{"formula": "Y2Ni3PtP4", "sg": "P-4m2", "xc": "DFT-r2SCAN", "remark": "metallic, and in good metals electrons carry most of the heat", "bulk-to-shear modulus ratio": 2.60, "speed of sound (longitudinal) [km/s]": 5.61, "transverse wave speed cT [km/s]": 2.83, "mean acoustic wave velocity [km/s]": 3.17, "Debye temperature [K]": 384, "amorphous limit of the lattice thermal conductivity [W/m-K]": 1.0}